PBEsol+DMFT gives Fe3Al [P63/mmc] a linear specific heat coefficient γ of 84.60 mJ/(mol K²).
PBEsol+DMFT gives NiAg2Co2 [I4mm, tetragonal] a linear specific heat coefficient γ of 98.05 mJ/(mol K²).